| Formula | Symmetry | Theory | Result |
|---|---|---|---|
| B1 potassium bromide | - | r2SCAN meta-GGA | unit cell volume 289.4 Å³; number of formula units Z 4; volume per atom 36.18 Å³ |
| TaIr | P21/m | r2SCAN meta-GGA | cell volume 64.24 Å³; number of formula units Z 2 |
| YPt2Al | P63/mmc | DFT (PBEsol) | unit cell volume 145.8 Å³; number of atoms in the cell 8 |
| CsZnNiF6 | Imma | r2SCAN meta-GGA | volume of the conventional unit cell (36 atoms) 533.5 Å³ |
| LaPd5 | Cmmm | r2SCAN meta-GGA | volume of the unit cell 208.2 Å³; number of atoms in the cell 12; volume per atom 17.35 Å³ |
| V4W5 | I4/mmm | PET-OMat-S (machine-learned potential) | unit cell volume (Z = 2) 268.3 Å³; volume per atom 14.90 Å³ |
| sodium sulfhydrate | P21/m | HSE06 hybrid DFT | unit cell volume 103.9 Å³; number of formula units Z 2 |
| dimagnesium silicate | Pbam | MACE-MPA-0 (machine-learned potential) | cell volume 127.0 Å³; number of atoms in the cell 14 |